We ran r²SCAN on PdGaTeO6 (space group C2/c) and found that its rms displacement at 298 K (Pd, a) is 0.056 Å, its rms displacement at 298 K (Pd, b) is 0.056 Å, its rms displacement at 298 K (Pd, c) is 0.058 Å, its rms displacement at 298 K (Ga, a) is 0.061 Å, its rms displacement at 298 K (Ga, b) is 0.058 Å and its rms displacement at 298 K (Ga, c) is 0.079 Å.

We ran r²SCAN on monoclinic diantimony pentoxide (space group C2/c) and found that its rms displacement at 298 K (Sb, a) is 0.055 Å, its rms displacement at 298 K (Sb, b) is 0.056 Å, its rms displacement at 298 K (Sb, c) is 0.053 Å, its rms displacement at 298 K (O, a) is 0.077 Å, its rms displacement at 298 K (O, b) is 0.074 Å and its rms displacement at 298 K (O, c) is 0.074 Å.

We ran r2SCAN+U on MnFe2Sb2(PO4)6 (space group R-3) and found that its rms displacement at 298 K (P, c) is 0.073 Å, its rms displacement at 298 K (P, perpendicular to c) is 0.066 Å, its rms displacement at 298 K (O, c) is 0.117 Å and its rms displacement at 298 K (O, perpendicular to c) is 0.105 Å.

When tetragonal Hf-Ag compound Hf2Ag (space group I4/mmm) is calculated with r²SCAN, the rms displacement at 298 K (Hf, c) is 0.075 Å, the rms displacement at 298 K (Hf, perpendicular to c) is 0.066 Å, the rms displacement at 298 K (Ag, c) is 0.100 Å and the rms displacement at 298 K (Ag, perpendicular to c) is 0.099 Å.

When tetragonal cadmium beryllium telluride CdBeTe2 (space group I-42d) is calculated with r2SCAN+rVV10, the rms displacement at 298 K (Cd, c) is 0.135 Å, the rms displacement at 298 K (Cd, perpendicular to c) is 0.123 Å, the rms displacement at 298 K (Be, c) is 0.113 Å, the rms displacement at 298 K (Be, perpendicular to c) is 0.115 Å, the rms displacement at 298 K (Te, c) is 0.105 Å and the rms displacement at 298 K (Te, perpendicular to c) is 0.101 Å.

When orthorhombic ordered CaTe0.8Se0.2 (space group Immm) is calculated with r2SCAN+rVV10, the rms displacement at 298 K (Ca, a) is 0.106 Å, the rms displacement at 298 K (Ca, b) is 0.110 Å, the rms displacement at 298 K (Ca, c) is 0.106 Å, the rms displacement at 298 K (Te, a) is 0.098 Å, the rms displacement at 298 K (Te, b) is 0.096 Å and the rms displacement at 298 K (Te, c) is 0.097 Å.

We ran r2SCAN+U on AlCrV2O6 (space group R3) and found that its rms displacement at 298 K (Al, c) is 0.062 Å, its rms displacement at 298 K (Al, perpendicular to c) is 0.059 Å, its rms displacement at 298 K (Cr, c) is 0.056 Å, its rms displacement at 298 K (Cr, perpendicular to c) is 0.054 Å, its rms displacement at 298 K (V, c) is 0.059 Å and its rms displacement at 298 K (V, perpendicular to c) is 0.056 Å.

We ran r²SCAN on orthorhombic scandium orthoniobate (space group Pnc2) and found that its rms displacement at 298 K (O, a) is 0.075 Å, its rms displacement at 298 K (O, b) is 0.078 Å and its rms displacement at 298 K (O, c) is 0.078 Å.

We ran r²SCAN on monoclinic strontium dioxide (space group C2/c) and found that its rms displacement at 298 K (Sr, a) is 0.089 Å, its rms displacement at 298 K (Sr, b) is 0.089 Å, its rms displacement at 298 K (Sr, c) is 0.084 Å, its rms displacement at 298 K (O, a) is 0.093 Å, its rms displacement at 298 K (O, b) is 0.106 Å and its rms displacement at 298 K (O, c) is 0.101 Å.

When rhombohedral NiMn2Ti3(PO4)6 (space group R3) is calculated with r2SCAN+U, the rms displacement at 298 K (P, c) is 0.072 Å, the rms displacement at 298 K (P, perpendicular to c) is 0.063 Å, the rms displacement at 298 K (O, c) is 0.096 Å and the rms displacement at 298 K (O, perpendicular to c) is 0.098 Å.

We ran r2SCAN+rVV10 on orthorhombic Sc2TeS2 (space group Immm) and found that its rms displacement at 298 K (S, a) is 0.090 Å, its rms displacement at 298 K (S, b) is 0.073 Å and its rms displacement at 298 K (S, c) is 0.102 Å.

When MgZnNI (space group Pnma) is calculated with r²SCAN, the rms displacement at 298 K (Mg, a) is 0.097 Å, the rms displacement at 298 K (Mg, b) is 0.145 Å, the rms displacement at 298 K (Mg, c) is 0.110 Å, the rms displacement at 298 K (Zn, a) is 0.122 Å, the rms displacement at 298 K (Zn, b) is 0.096 Å and the rms displacement at 298 K (Zn, c) is 0.115 Å.